At the LDA level, Co₄NiAl₃ (Cmmm) (remark: another spin order may be lower) shows a net magnetic moment per f.u. of 1.38 Bohr magnetons.
At the r²SCAN+U level, FePtO₂ (R3̄m) shows a magnetic moment per formula unit of 0.00 μB.
According to r2SCAN, Pd₈InB (P3̄1m) has a magnetic moment per formula unit of 0.00 μB.
According to r2SCAN, ScOs₂BC₂ (P6₃/mmc) has a magnetic moment of 0.00 μB/formula unit.
According to r²SCAN+rVV10, KLi₃Ta₄O₁₂ (Im3̄) has a total spin moment per formula unit of 0.00 μB.
According to r2SCAN, NiSi₃ (P6₃/mcm) has a net moment of 0.00 μB/formula unit.
According to PBE, Ti6Fe16Ir7 (Fm-3m) (remark: another spin order may be lower) has a net magnetic moment per f.u. of 30.13 Bohr magnetons.
According to HSE06+D3, PtBr4 (Fdd2) has a net moment per formula unit of 0.00 μB.
According to r2SCAN, Ni₅CoPd₃Pt (Pmm2) (remark: another spin order may be lower) has a total magnetization of 7.47 μB per formula unit.
According to r2SCAN, Sc₅Tl₃ (I4/mcm) has a total magnetization of 1.30 μB per formula unit.
At the r2SCAN level, EuCu (Pm3̄m) shows a total magnetic moment per formula unit of 7.35 μB.
At the r²SCAN+rVV10 level, K2I3Br (C2/m) shows a magnetic moment per formula unit of 0.00 μB.